DFT results

Formula	Space group	Functional	Unit cell volume [Å³]	Number of formula units Z	Volume per atom [Å³]
BaNiO2	Cmcm	MACE-MPA-0 (machine-learned potential)	266.3	4	16.64